[r²SCAN+U] 9R-barium manganite [R-3m, No. 166], evaluated at temperature T = 300 K: cubic forces at classical thermal displacements percent of harmonic = 15, four phonon percent of heat carrying phonons scattering = 6, tunnelling percent of conductivity = 5
[r²SCAN+rVV10] KNdTe4 [P4/nbm, No. 125], evaluated at temperature T = 300 K: cubic forces at classical thermal displacements percent of harmonic = 22, four phonon percent of heat carrying phonons scattering = 6, tunnelling percent of conductivity = 8
[r²SCAN+rVV10] BaY2Se4 [Pnma, No. 62], evaluated at temperature T = 600 K: cubic forces at classical thermal displacements percent of harmonic = 26, four phonon percent of heat carrying phonons scattering = 12, tunnelling percent of conductivity = 20
[r²SCAN+U] Ba4CeMn3O12 [R-3m], at 600 K: cubic forces at classical thermal displacements percent of harmonic = 21, four phonon percent of heat carrying phonons scattering = 19, tunnelling percent of conductivity = 31
[r2SCAN] CoU2S5 [C2/c, No. 15], evaluated at temperature T = 300 K: cubic forces at classical thermal displacements percent of harmonic = 18, four phonon percent of heat carrying phonons scattering = 16, tunnelling percent of conductivity = 22
[r2SCAN] LaAu2O4 [C2/c, No. 15], evaluated at temperature T = 600 K: cubic forces at classical thermal displacements percent of harmonic = 25, four phonon percent of heat carrying phonons scattering = 9, tunnelling percent of conductivity = 11
[r2SCAN] Ce3CuGeS7 [P63], at 300 K: cubic forces at classical thermal displacements percent of harmonic = 18, four phonon percent of heat carrying phonons scattering = 5, tunnelling percent of conductivity = 7
[r2SCAN] BaGa2Ge2O8 [P2_1/c, No. 14], evaluated at temperature T = 300 K: cubic forces at classical thermal displacements percent of harmonic = 16, four phonon percent of heat carrying phonons scattering = 16, tunnelling percent of conductivity = 15